Computed values

Calculations on the point defect V_Pt in AgPtO2 (P2/m, monoclinic) (defect at 1d (0.5, 0, 0), referenced to the host's decomposition phases) with r²SCAN with HSE06 band edges (remark: further charges may be stable) yield a formation energy (charge -2, Fermi level at VBM) of 3.25 eV.